Computed values

| Formula | Space group | Method | Volume of the conventional unit cell (20 atoms) [Å³] |
|---|---|---|---|
| Pd8CuAu | Cmmm | PET-OMAD-S (machine-learned potential) | 289.7 |